When the (111) surface of Cu7Al (space group Fm-3m) is calculated with the study of adsorption in BEEF-vdW (on RPBE's structures), the standard deviation of the sulfur adsorption energy over the BEEF-vdW ensemble is 0.17 eV.